Simulation summary

## Bi2SeS2 [Pnma]
HSE results
calculated direct gap Eg^dir: 1.63 eV

## rhombohedral CuAlP₂S₆ [#146]
HSE results
calculated direct gap Eg^dir: 3.35 eV

## monoclinic Cs₄Ga₅Al [#5]
HSE results
calculated direct gap Eg^dir: 0.82 eV
calculated Eg (with SOC): 0.56 eV

## trigonal GaAlN₂ [#156]
r2SCANh results
calculated direct gap Eg^dir: 4.19 eV
mass density: 4.78 g/cm3
formation energy ΔEcp relative to the most competing phases: 8 meV atom⁻¹